DFT (PBEsol) predicts that tetragonal CdTe₂Zn [P-4m2, no. 115] has a unit-cell volume of 123.9 Å³, a number of formula units Z of 1 and a volume per atom of 30.96 Å³.
r2SCAN meta-GGA gives orthorhombic B₂BeNb₂ [Cmcm, no. 63] a volume of the conventional unit cell of 212.8 Å³ and a number of atoms in the cell of 20.